Simulation summary

BaGa2SiSe6 (space group P1), wavelength: 2090
functional: at 2090 nm, r²SCAN carried to HSE06's gap by Miller's rule
largest effective NLO coefficient among phase-matching directions at 2090 nm: 19.57 pm/V
d_eff²/n³ for phase-matched SHG at 2090 nm: 27.82 pm²/V²
powder SHG coefficient at 2090 nm: 17.22 pm/V
maximum SHG coefficient d for parallel pump and harmonic polarizations at 2090 nm: 26.11 pm/V